* LaNiRhSnAs (P4/nmm): r2SCAN meta-GGA As 4s PDOS at E_F (states/eV/As atom) 0.080, As 4p PDOS at E_F (states/eV/As atom) 0.45
* BiPt₅Co (P4/mmm): r2SCAN meta-GGA Co 3d PDOS at E_F (states/eV/Co atom) 0.71, Pt 5d PDOS at E_F (states/eV/Pt atom) 0.54, Bi 6s PDOS at E_F (states/eV/Bi atom) 0.087, Bi 6p PDOS at E_F (states/eV/Bi atom) 0.27
* InZn₂Sc (Cmcm): r2SCAN meta-GGA Sc 3d PDOS at E_F (states/eV/Sc atom) 0.94, Zn 3d PDOS at E_F (states/eV/Zn atom) 0.012, In 5s PDOS at E_F (states/eV/In atom) 0.026, In 5p PDOS at E_F (states/eV/In atom) 0.41
* Bi₂Sc₄SbSe (P2/m): r2SCAN+rVV10 Sc 3d PDOS at E_F (states/eV/Sc atom) 0.53, Bi 6s PDOS at E_F (states/eV/Bi atom) 0.002, Bi 6p PDOS at E_F (states/eV/Bi atom) 0.084, Sb 5s PDOS at E_F (states/eV/Sb atom) 0.003, Sb 5p PDOS at E_F (states/eV/Sb atom) 0.064, Se 4p PDOS at E_F (states/eV/Se atom) 0.041
* GaTaZr (P4/nmm): r2SCAN meta-GGA Zr 4d PDOS at E_F (states/eV/Zr atom) 1.09, Ta 5d PDOS at E_F (states/eV/Ta atom) 0.85, Ga 4s PDOS at E_F (states/eV/Ga atom) 0.011, Ga 4p PDOS at E_F (states/eV/Ga atom) 0.24
* Co₃Hf₂ (Cmce): r2SCAN meta-GGA Hf 5d PDOS at E_F (states/eV/Hf atom) 0.63, Co 3d PDOS at E_F (states/eV/Co atom) 0.64
* Zr2Mn2C3 (C2/m): r2SCAN meta-GGA Zr 4d PDOS at E_F (states/eV/Zr atom) 0.091, Mn 3d PDOS at E_F (states/eV/Mn atom) 0.16, C 2p PDOS at E_F (states/eV/C atom) 0.042
* Ga₃AuTi₂ (Imm2): r2SCAN meta-GGA Ti 3d PDOS at E_F (states/eV/Ti atom) 0.75, Au 5d PDOS at E_F (states/eV/Au atom) 0.065, Ga 4s PDOS at E_F (states/eV/Ga atom) 0.010, Ga 4p PDOS at E_F (states/eV/Ga atom) 0.071
* PdIrNi₂Si₂ (P4mm): r2SCAN meta-GGA Ni 3d PDOS at E_F (states/eV/Ni atom) 0.43, Ir 5d PDOS at E_F (states/eV/Ir atom) 0.47, Pd 4d PDOS at E_F (states/eV/Pd atom) 0.10, Si 3p PDOS at E_F (states/eV/Si atom) 0.19
* Cu₂Rh₅La₂Sb (P4/mbm): r2SCAN meta-GGA La 5d PDOS at E_F (states/eV/La atom) 0.26, La 4f PDOS at E_F (states/eV/La atom) 0.052, Rh 4d PDOS at E_F (states/eV/Rh atom) 0.87, Cu 3d PDOS at E_F (states/eV/Cu atom) 0.28, Sb 5s PDOS at E_F (states/eV/Sb atom) 0.048, Sb 5p PDOS at E_F (states/eV/Sb atom) 0.48
* In₃Pd₄Mg (I4/mmm): r2SCAN meta-GGA Pd 4d PDOS at E_F (states/eV/Pd atom) 0.20, In 5s PDOS at E_F (states/eV/In atom) 0.073, In 5p PDOS at E_F (states/eV/In atom) 0.36
* In₅AuLa (P4/mmm): r2SCAN meta-GGA La 5d PDOS at E_F (states/eV/La atom) 0.43, La 4f PDOS at E_F (states/eV/La atom) 0.18, Au 5d PDOS at E_F (states/eV/Au atom) 0.098, In 5s PDOS at E_F (states/eV/In atom) 0.10, In 5p PDOS at E_F (states/eV/In atom) 0.29
* RhScLaSi₂ (I4̄m2): r2SCAN meta-GGA La 5d PDOS at E_F (states/eV/La atom) 0.52, La 4f PDOS at E_F (states/eV/La atom) 0.086, Sc 3d PDOS at E_F (states/eV/Sc atom) 0.69, Rh 4d PDOS at E_F (states/eV/Rh atom) 0.42, Si 3p PDOS at E_F (states/eV/Si atom) 0.35
* SnIn₂Au₄Sb (Fmmm): r2SCAN meta-GGA Au 5d PDOS at E_F (states/eV/Au atom) 0.081, In 5s PDOS at E_F (states/eV/In atom) 0.12, In 5p PDOS at E_F (states/eV/In atom) 0.37, Sn 5s PDOS at E_F (states/eV/Sn atom) 0.092, Sn 5p PDOS at E_F (states/eV/Sn atom) 0.52, Sb 5s PDOS at E_F (states/eV/Sb atom) 0.057
* SrCa2LaSe4 (P2/m): r2SCAN+rVV10 Sr 4d PDOS at E_F (states/eV/Sr atom) 0.28, Ca 3d PDOS at E_F (states/eV/Ca atom) 0.24, La 5d PDOS at E_F (states/eV/La atom) 1.01, La 4f PDOS at E_F (states/eV/La atom) 0.13, Se 4p PDOS at E_F (states/eV/Se atom) 0.037
* Ir₃Hf₅Y₂ (Cmc2₁): r2SCAN meta-GGA Y 4d PDOS at E_F (states/eV/Y atom) 0.93, Hf 5d PDOS at E_F (states/eV/Hf atom) 0.79, Ir 5d PDOS at E_F (states/eV/Ir atom) 0.21
* Zn₁₅Pt₂Ca₂ (R3̄m): r2SCAN meta-GGA Ca 3d PDOS at E_F (states/eV/Ca atom) 0.44, Pt 5d PDOS at E_F (states/eV/Pt atom) 0.18, Zn 3d PDOS at E_F (states/eV/Zn atom) 0.007
* PtRh₂ (Immm): r2SCAN meta-GGA Rh 4d PDOS at E_F (states/eV/Rh atom) 1.68, Pt 5d PDOS at E_F (states/eV/Pt atom) 1.05
* YCe₂N₃ (Immm): r2SCAN meta-GGA Ce 5d PDOS at E_F (states/eV/Ce atom) 0.29, Ce 4f PDOS at E_F (states/eV/Ce atom) 1.74, Y 4d PDOS at E_F (states/eV/Y atom) 0.24, N 2p PDOS at E_F (states/eV/N atom) 0.037
* Au₃Ca₂Ba₂ (C2/m): r2SCAN meta-GGA Ba 5d PDOS at E_F (states/eV/Ba atom) 0.75, Ca 3d PDOS at E_F (states/eV/Ca atom) 0.44, Au 5d PDOS at E_F (states/eV/Au atom) 0.028
* La6Fe2Au (Immm): r2SCAN meta-GGA La 5d PDOS at E_F (states/eV/La atom) 0.77, La 4f PDOS at E_F (states/eV/La atom) 0.085, Fe 3d PDOS at E_F (states/eV/Fe atom) 0.60, Au 5d PDOS at E_F (states/eV/Au atom) 0.049
* Ir₃RuZr₄ (I4/mmm): r2SCAN meta-GGA Zr 4d PDOS at E_F (states/eV/Zr atom) 0.55, Ru 4d PDOS at E_F (states/eV/Ru atom) 0.56, Ir 5d PDOS at E_F (states/eV/Ir atom) 0.44
* Ir₆RuMg (P4/mmm): r2SCAN meta-GGA Ru 4d PDOS at E_F (states/eV/Ru atom) 0.75, Ir 5d PDOS at E_F (states/eV/Ir atom) 0.70
* Zn₅Ru₅Y₂ (Pmmm): r2SCAN meta-GGA Y 4d PDOS at E_F (states/eV/Y atom) 0.50, Ru 4d PDOS at E_F (states/eV/Ru atom) 1.02, Zn 3d PDOS at E_F (states/eV/Zn atom) 0.024